## NbMo (Cmmm)
RPA@r²SCAN results
ΔE relative to the CsCl-type structure: 43.04 meV atom⁻¹